DFT results

compound, space group, functional, result
Sc4MgAg, P4/mmm, GGA-PBEsol, "elastic constant C33 70.89 GPa; elastic constant C44 48.12 GPa; polarization-averaged intraband plasma energy 3.021 eV; ħω_p,ab 3.450 eV; ħω_p,c 1.891 eV; ρ × λ (directional average) 12.00 10⁻¹⁶ Ω m²"
TaCaNO2, "I4/mcm, No. 140", GGA-PBEsol, elastic constant C33 522.8 GPa; elastic constant C44 116.7 GPa; isotropic Poisson ratio (VRH) 0.235; isotropic aggregate V_P 7.018 km/s; isotropic aggregate V_S 4.128 km/s; Debye temperature Θ_D from the average sound velocity 594.7 K